RuZnCd5 (Immm) by HSE06 (remark: doubtful: the cell and its end members may not have kept one structure) -> excess enthalpy over a mechanical mixture of Fm-3m RuZn<sub>6</sub> and Fm-3m RuCd<sub>6</sub> 33.71 meV/atom